First-principles data

formula & symmetry & theory & result \\
\hline
TiAg$_2$MgSe$_4$ & I-4 & HSE12s & unit cell volume (16 atoms) 421.7 Å³; volume per atom 26.36 Å³ \\
Ge$_2$Sn$_3$Si$_2$C & Amm2 & PBEsol & cell volume V 365.3 Å³; number of formula units Z 2; volume per atom 22.83 Å³ \\
WNbS$_2$Te$_2$ & Cm & rev-vdW-DF2 & unit cell volume 261.7 Å³; number of atoms in the cell 12 \\
BiRbK$_2$F$_6$ & Fm-3m & PBEsol & volume of the unit cell 908.5 Å³; number of formula units Z 4 \\
WHfAg$_2$O$_6$ & R-3 & HSE06 & conventional cell volume (hexagonal axes, 30 atoms) 369.0 Å³; volume per atom 12.30 Å³ \\
Al$_4$Ta$_2$Y & I4/mmm & r2SCAN & unit cell volume (14 atoms) 256.8 Å³; volume per atom 18.34 Å³ \\
Ni$_2$RbCsF$_8$ & P4/nmm & PBE+U & cell volume V 377.3 Å³; number of atoms in the cell 24 \\
SnYSrSb$_3$ & P4mm & r2SCAN & cell volume V 178.5 Å³; number of formula units Z 1 \\
GaK$_3$Se$_3$ & P2$_1$/c & MACE-MPA-0+D3(BJ) (machine-learned potential) & cell volume 843.9 Å³; number of atoms in the cell 28; volume per atom 30.14 Å³ \\
ScHSe & P63/mmc & PBE & unit cell volume 84.78 Å³; number of formula units Z 2 \\
Ge$_4$Si$_3$ & R3m & PBEsol & cell volume (hexagonal axes) 902.0 Å³; number of formula units Z 6 \\
HfZnN$_2$ & I4$_1$/amd & LDA & unit cell volume 172.2 Å³; number of atoms in the cell 16 \\
hcp Pb & - & PBE & conventional cell volume (2 atoms) 63.55 Å³ \\
Cu2HgBr3I & P1 & r2SCAN & cell volume V 205.4 Å³; number of atoms in the cell 7 \\
ZnMg$_3$Ca$_2$N$_4$ & P-3m1 & r2SCAN & volume of the unit cell 257.2 Å³; number of formula units Z 2 \\
211 MAX phase AlZr$_2$C & - & r2SCAN+rVV10 & unit-cell volume (Z = 2) 138.2 Å³ \\
LiBeP & P4/nmm & PBEsol & volume of the conventional unit cell 77.54 Å³; number of atoms in the cell 6 \\
IrBa$_8$O$_2$ & C2/m & r2SCAN+rVV10 & unit-cell volume (22 atoms) 1062 Å³; volume per atom 48.27 Å³ \\
Pt$_3$Ru$_3$MoTa & P-6m2 & rev-vdW-DF2 & volume of the unit cell (8 atoms) 118.2 Å³ \\
GeBiSbTe4 & Cm & optB88-vdW & volume of the unit cell 925.8 Å³; number of formula units Z 4 \\
gamma-Ge$_3$N$_4$ & - & PET-OMAD-S (machine-learned potential) & unit-cell volume 556.7 Å³; number of formula units Z 8 \\
RuTa$_3$C$_3$ & P4/mmm & r2SCAN & unit cell volume (Z = 1) 81.62 Å³ \\
Ba2MgMoO6 & R-3m & r2SCAN & unit cell volume (hexagonal axes) 827.4 Å³; number of atoms in the cell 60; volume per atom 13.79 Å³ \\
IrW$_2$Ta$_2$ & I4/mmm & r2SCAN+rVV10 & cell volume V (10 atoms) 162.6 Å³ \\